Computed values

Tl₂Co₂O₃ [P4₃2₁2, tetragonal]; PBE+U; total magnetic moment per formula unit 0.00 μB
CrTiO₃ [C2, monoclinic]; r²SCAN+U; total spin moment 0.00 μB/formula unit